Simulation summary

With r²SCAN, we obtain for rutile GeO2 (uniaxially strained by +2% along [110]) a strain energy E_s of 4.965 meV per atom and a σ_uniaxial (tensile > 0) of 8.319 GPa.
Calculations on tetragonal Ga3InBa (I-4m2) ((001)-plane biaxial strain: +3%, cell clamped out of plane) with PET-MAD-S 1.6 (machine-learned potential) yield a strain energy E_s of 13.42 meV per atom and an avg. in-plane stress (+ = tension) of 2.785 GPa.
With MEAM (force field), we obtain for orthorhombic NiFe2 (Immm) (biaxial ε_∥ = -1%, (010) plane) (remark: doubtful: it relaxed to a cell whose proportions differ from the given one's by over 8%) a strain energy E_s of 1.908 meV per atom and an avg. in-plane stress (+ = tension) of -2.697 GPa.
With r²SCAN, we obtain for tetragonal Al2Ru (I4/mmm) (uniaxially strained by +2.25% along [001]) a strain energy E_s of 4.578 meV per atom and a σ_uniaxial (tensile > 0) of 4.659 GPa.
With GAM, we obtain for hexagonal Au2Sr2PAs (P-6m2) (uniaxially strained by +2.4% along [11-20], zero transverse strain) a strain energy E_s of 4.230 meV per atom and a σ_uniaxial (tensile > 0) of 2.392 GPa.
Calculations on monoclinic InIrSr2O6 (C2/m) (biaxial ε_∥ = +1.5%, (001) plane) with MACE-MPA-0 (machine-learned potential) yield a strain energy E_s of 3.460 meV per atom and an avg. in-plane stress (+ = tension) of 2.701 GPa.
Calculations on tetragonal NiCoTe2O2 (P4mm) (biaxial ε_∥ = -1.2%, (001) plane) with GGA-PBEsol (remark: doubtful) yield a strain energy E_s of 3.003 meV per atom.
Calculations on dehydroxylated pyrophyllite (Al2Si4O11) (P-1) (-0.75% uniaxial strain along [010]) with rVV10 yield a strain energy E_s of 0.350 meV per atom and a σ_uniaxial (tensile > 0) of -1.131 GPa.
With r²SCAN, we obtain for rhombohedral TiHf2N2 (R-3m) (shear strain of +2.25% between the [0001] and [1-100] directions) a strain energy E_s of 2.676 meV per atom and a tangential stress of 2.836 GPa.
Calculations on HfZr2TiO8 (I-42m) (+2% biaxial strain in the (001) plane, other dimensions held) with r²SCAN+D3(BJ) yield a strain energy E_s of 15.51 meV per atom and an avg. in-plane stress (+ = tension) of 10.93 GPa.
With GGA-PBEsol, we obtain for TlAlPo2 (I4/mcm) (+4.5% biaxial strain in the (001) plane) a strain energy E_s of 16.02 meV per atom and an avg. in-plane stress (+ = tension) of 1.692 GPa.
Calculations on hexagonal CoVGe (P63/mmc) ((0001)-plane biaxial strain: -2.4%, cell clamped out of plane) with AM05 yield a strain energy E_s of 26.26 meV per atom and an avg. in-plane stress (+ = tension) of -15.25 GPa.
With r²SCAN+D3(BJ), we obtain for pyrite-type GeN2 (Pa-3) (biaxial ε_∥ = +0.5%, (001) plane) a strain energy E_s of 0.834 meV per atom and an avg. in-plane stress (+ = tension) of 3.120 GPa.
Calculations on gray antimony (Sb) (shear strain of +4.5% between the [11-20] and [0001] directions) with BEEF-vdW yield a strain energy E_s of 4.470 meV per atom and a tangential stress of 0.904 GPa.
With B1WC, we obtain for Si-III ((001)-plane biaxial strain: -2.4%, cell clamped out of plane) a strain energy E_s of 17.32 meV per atom and an avg. in-plane stress (+ = tension) of -6.590 GPa.
Calculations on thortveitite-type In2Si2O7 (biaxial ε_∥ = -1.5%, (010) plane) with MACE-MPA-0 (machine-learned potential) yield a strain energy E_s of 4.100 meV per atom and an avg. in-plane stress (+ = tension) of -3.535 GPa.